DFT results

Hf2Co3Ni in R-3m by r2SCAN -> calculated fundamental gap including spin–orbit effects 0.00 eV
YPd3Ga4 in P4/mmm by r2SCAN -> shear modulus 16.5 GPa, Young's modulus (Y) 47.1 GPa, Poisson's ratio σ 0.43, D_calc 7.87 g/cm3, bulk modulus B 111 GPa, elastic anisotropy index Aᵁ 1.2
B20 CoSi in P213, +2.4% strain along the [110] axis, no transverse cell relaxation by PBEsol -> minimum optical phonon frequency ω_min at the Γ point (imaginary modes negative) 184.1 1/cm
amorphous Si67La20Zr13 oxynitride with 35% N by r2SCAN+rVV10 (remark: a learned potential made the glass) -> material density 3.98 g/cm3
C16H18 in C2/c by r2SCAN+rVV10 -> mh* along b 1.5 m0, m*h (2° off [101]) 4.7 m0, m*h (3° off [10−1]) 10 m0
LaTi(PO4)2 in C2, at 300 K by r2SCAN+U -> κL 2.9 W m⁻¹ K⁻¹, lattice thermal conductivity κ_pure of isotopically pure material 2.9 W m⁻¹ K⁻¹, polycrystalline lattice thermal conductivity (100 nm grain size) 2.3 W m⁻¹ K⁻¹, lattice thermal diffusivity 1.3 mm²/s, constant-volume volumetric heat capacity ρc_v 2.13 MJ/(m³ K), Cv-weighted anharmonic phonon linewidth as % of frequency 2.6
Ca4Mg3H14 in P-62m by HSE06 -> calculated smallest valence-to-conduction band separation at the same k-point 4.29 eV
BaCdSbCl in P4/nmm by r2SCAN+rVV10 -> calculated smallest valence-to-conduction band separation at the same k-point 0.11 eV, calculated fundamental gap including spin–orbit effects 0.00 eV
PdCuSn4 in I4/mcm by r2SCAN -> CIELAB lightness 88, a* (CIELAB colour) 0.00, b* coordinate in CIELAB colour space 0.00, chroma in the CIE L*a*b* colour space 1
BiAl2BO6 in C2/c by r2SCAN -> volume 11.5 A^3/atom
SrZnSbH in P3m1 by MACE-MPA-0 (machine-learned potential) (remark: without LO-TO splitting) -> highest phonon wavenumber at q = 0 (without LO–TO splitting) 1189 1/cm
Rb2TlRuCl6 in I4/m by r2SCAN+rVV10 -> magnetic moment 0.00 μ_B/atom
Cu2Ga2TeS3 in C2 by r2SCAN -> calculated energy gap 0.96 eV
NbOClBr2 in C2, -2.4% strain along the [100] axis, no transverse cell relaxation by HSE06+D3(BJ) -> calculated energy gap 3.18 eV
CsRb2NpBr6 in P21/c by r2SCAN+U -> magnetic moment 0.40 μ_B/atom
C15 ScCo2, (111) facet, half a plane of Co termination above Sc by r2SCAN -> sphere-integrated magnetic moment of the topmost cobalt atoms 1.94 Bohr magnetons, sphere-integrated magnetic moment of the topmost scandium atoms 0.45 Bohr magnetons